Crystal	Symmetry	System	Method	Linear specific heat coefficient γ [mJ/(mol K²)]	measured
Hf3Zr3PdSb2	P-62m, #189	ε_biax = +3% in the (0001) plane	PBEsol+DMFT	11.430	-
Hf2SnV2Se10	P-3m1, #164	-	PBEsol+DMFT	86.51	-
Zr3NiO	Cmcm, #63	-	PBEsol+DMFT	8.720	-
Ca2Ni3	P-3m1, #164	-	PBEsol+DMFT	15.900	-
Hf5MnRh4	P4/mmm, #123	(101) facet, 9.4 Å slab	PBEsol+DMFT	26.31	-
LuRhIn5	P4/mmm, #123	-	PBEsol+DMFT	5.348	-
PdNb2Se6	C2/m, #12	-1.5% equibiaxial strain in (100), other strain components zero	PBEsol+DMFT	4.995	-
Ni8Al	I4/mmm, #139	-	PBEsol+DMFT	81.432	-
Y3FeAg	-	(010) film, about 8 Å thick (on the ordered crystal's own axes)	PBEsol+DMFT	12.545	-
RuIn2	Fddd, #70	-	PBEsol+DMFT	0.633	-
CrCo5	Amm2, #38	(010) facet, 3.7 Å slab	PBEsol+DMFT	147.36	-
PtNi7	P-6m2, #187	-	PBEsol+DMFT	147.12	-
Pt8Pd2ZnHg	I4/mmm, #139	using the Pt8Ni2ZnHg cell parameters	PBEsol+DMFT	42.20	-
1T-NbSe2	P-3m1	-	PBEsol+DMFT	4.770	NbSe2 (2H, P63/mmc): Sommerfeld coefficient = 18.51 mJ/(mol K²)
Ti4SnN2O	Amm2, #38	-	PBEsol+DMFT	12.496	-
Pd2Co2Ni2Si2Ge	Pm, #6	-	PBEsol+DMFT	19.143	-
Rh4Co	C2/m, #12	(001) facet, 11.2 Å slab	PBEsol+DMFT	36.965	-
Nb3Hf2VGeSi2	Amm2, #38	-	PBEsol+DMFT	15.903	-
W4Mo4Cr	Fmmm, #69	(010) facet, 4.7 Å slab	PBEsol+DMFT	19.161	-
anti-NiAs-type niobium nitride (NbN)	-	-	PBEsol+DMFT	1.536	NbN (phase not stated): Sommerfeld coefficient = 2.6 mJ/(mol K²) (low-temperature specific heat)
NiCu4Al2	R-3m	-	PBEsol+DMFT	5.803	-
L12 Pd3Sn	Pm-3m, #221	-	PBEsol+DMFT	1.528	-
FeBi2O6	Pnnm, #58	at a pressure of 20 GPa	PBEsol+DMFT	14.679	-
TiWZn4	F-43m, #216	-	PBEsol+DMFT	6.060	-